Ta₃NbMoS₁₀ in R3m, #160 / DFT-HSE06 / largest sphere-integrated Nb moment magnitude 0.48 μB / largest sphere-integrated Ta moment magnitude 0.37 μB
KBaUO4 in I4mm / DFT-HSE06 / largest sphere-integrated U moment magnitude 0.84 μB
Nb₇O₁₃ in P1̄, #2 / DFT-HSE06 / largest sphere-integrated Nb moment magnitude 0.49 μB
Rb₂RhU₃O₁₂ in R3̄m, #166 / DFT-HSE06 / largest sphere-integrated Rh moment magnitude 0.57 μB
Pa₂Br₈F in Immm, #71 / DFT-HSE06 / largest sphere-integrated Pa moment magnitude 0.82 μB
henmilite Ca₂Cu[B(OH)₄]₂(OH)₄ in P1̄, #2 / DFT-HSE06 / largest sphere-integrated Cu moment magnitude 0.73 μB
Pb₂CrF₇ in P2₁/c, #14 / DFT-HSE06 / largest sphere-integrated Cr moment magnitude 2.41 μB
Li₄CrSnO₆ in C2, #5 / DFT-HSE06 / largest sphere-integrated Cr moment magnitude 1.69 μB